Simulation summary

1. tetragonal europous bromide (EuBr₂) (P4/n): r²SCAN+rVV10 energy above hull 0.0 meV/atom, cohesive energy 4.12 eV/atom, density 5.65 g/cm³ [experimental value: density 5.44 g/cm³]
2. tetragonal Ga₄Ru₅Ge (P4/mmm): DFT (r2SCAN) permittivity at 633 nm (ε1) 2.1, permittivity at 633 nm (ε2) 6.0
3. Y2ZrAs3 (I4/mmm): DFT (r2SCAN) nearest neighbours (Zr–As) 2.76 Å, nearest neighbours (Y–As) 2.84 Å
4. rhombohedral Al₇Au₃Ca (R-3c), neutral calcium vacancy (V_Ca), 44-site supercell, all Δμ = 0 relative to the elemental phases: hybrid DFT (HSE06) (remark: doubtful: it includes the strain energy of another functional's geometry) formation energy 3.06 eV
5. cubic TiN(100) grown on tetragonal AgInSe₂(110): r²SCAN+rVV10 (remark: this method failed a lab check: work of separation) work of separation 0.907 J/m²
6. Ba2CaAlSn2 (Ibam): DFT (r2SCAN) field gradient Vzz (Ba) 6.56 ×10²¹ V/m², field gradient's asymmetry (Ba) 0.76, quadrupole coupling size (Ba) 37.4 MHz, highest NQR line (Ba) 20.4 MHz, field gradient Vzz (Ca) 1.97 ×10²¹ V/m², field gradient's asymmetry (Ca) 0.61
7. orthorhombic InNb₂TiMg₂ (Amm2), (1+1) SL: DFT (PBEsol) density of states within about 0.4 eV of the Fermi level 0.972 states/eV per atom
8. monoclinic NbAsS₅ (C2/m): r²SCAN+rVV10 largest atomic moment 0.26 μB, magnetisation 0.00 T, lead of parallel spins over the best other order -5 meV per magnetic atom
9. MgCu2 on O-terminated diamond(111): DFT (r2SCAN) interface energy -3.64 J/m²
10. trigonal LuLa₂S₃ (P-3m1): DFT (r2SCAN) interband ε2 (3 eV) 2.2, interband ε2 (5 eV) 3.4
11. tetragonal Al₄AgCa₂Si₃ (P-4m2): DFT (r2SCAN) nearest neighbours (Al–Si) 2.48 Å, nearest neighbours (Ag–Al) 2.56 Å, nearest neighbours (Ca–Al) 3.30 Å
12. trigonal GaInP₂ (P3m1), (2+2) SL: GFN1-xTB (tight binding) volume 24.1 Å³/atom
13. tetragonal Ni₄La₂SbP₃ (P-4m2): DFT (r2SCAN) reflectance (450 nm) 45 %, reflectance (550 nm) 47 %, reflectance (633 nm) 46 %, reflectance (650 nm) 46 %
14. monoclinic cesium hydroselenide (CsSeH) (P2₁/m): DFT (r2SCAN) r2SCAN gap without the coupling 2.79 eV
15. tetragonal Au₆NiMg (P4/mmm): DFT (r2SCAN) mean Bader charge (Mg) 1.65 e, mean Bader charge (Ni) 0.35 e, mean Bader charge (Au) -0.33 e
16. orthorhombic Al₅ZnFe₄ (Pmmm): DFT (r2SCAN) plasma frequency 2.13 eV, rms Fermi velocity 2.70 ×10⁵ m/s, resistivity times mean free path 31.8 ×10⁻¹⁶ Ω m², lowest plasma frequency 1.84 eV, highest plasma frequency 2.62 eV, resistivity times mean free path along best axis 23.5 ×10⁻¹⁶ Ω m²
17. monoclinic Nb₂Se₉ (C2/c): r²SCAN+rVV10 electron effective mass 0.92 m_e
18. rhombohedral PuSrCl₆ (R-3): r²SCAN+U magnetic moment 0.50 μB/atom
19. tetragonal Ni₈Ca₂CSb₄ (I-42m), non-spin-polarized: DFT (r2SCAN) volume 16.3 Å³/atom
20. rhombohedral AmNa₃Br₆ (R3): r²SCAN+rVV10 energy above hull 26 meV/atom, cohesive energy 3.28 eV/atom, density 4.28 g/cm³, formation energy with spin-orbit coupling -1.798 eV/atom
21. Ni-Ti-Nb-Zr metallic glass (25 at.% Ti, 9 at.% Nb and 7 at.% Zr, balance Ni): DFT (r2SCAN) (remark: a learned potential made the glass) Kubo-Greenwood resistivity at 300 K 186 μΩ cm
22. orthorhombic Mg₂SiO₄(100) grown on tetragonal MgF₂(100): r²SCAN+rVV10 with HSE06 band edges valence offset (film less substrate) 2.33 eV, conduction offset (film less substrate) -0.522 eV
23. Cu4CoS4 (I-42m): r²SCAN with spin–orbit coupling orbital moments (spins along a, Co) 0.072 μB
24. tetragonal Bi₂Sc (I4/mmm): r²SCAN+rVV10 width of hyperbolic range 0.00 eV, mean interband ε2 from 800 to 2500 nm 45